Computed values

orthorhombic Sr3Al2SnGe (Imm2, no. 44), neutral Al-on-Sn antisite, 35-atom supercell, referenced to the pure elements | r2SCAN+rVV10 (remark: doubtful: it includes the strain energy of another functional's geometry) | formation energy: 1.26 eV
tetragonal In5NP4 (I-4, no. 82), neutral missing In atom (next to 1 N), 30-atom supercell, referenced to the pure elements | LDA (remark: doubtful: it includes the strain energy of another functional's geometry) | formation energy: 3.34 eV
Hf4InTe8 (R-3m), neutral Hf vacancy (site 2 of 2), 26-atom cell, from the pure elements | PBEsol (remark: doubtful) | formation energy: 3.85 eV
half-Heusler HfRhAs, neutral native Rh interstitial, 24-atom supercell, referenced to the pure elements | HSE06 (remark: doubtful: it includes the strain energy of another functional's geometry) | formation energy: 1.69 eV